According to r2SCAN and r2SCAN+rVV10, BaAg2HfS4 in I222 has a largest electro-optic tensor element r_ij of 4.94 pm/V, a maximum n³r of 74.5 pm/V and a maximum electro-optic figure of merit n³r/ε (ε along the field) of 5.94 pm/V.